{"formula": "SrSnTe2", "sg": "R-3m, no. 166", "case": "at 300 K", "xc": "r2SCAN+rVV10", "median free path (heat carriers) [nm]": 8.7, "median speed (heat carriers) [km/s]": 1.7, "median lifetime (heat carriers) [ps]": 4.8}
{"formula": "AuSbO4", "sg": "Cc, no. 9", "case": "at 300 K", "xc": "DFT (r2SCAN)", "median free path (heat carriers) [nm]": 51, "median speed (heat carriers) [km/s]": 2.8, "median lifetime (heat carriers) [ps]": 18}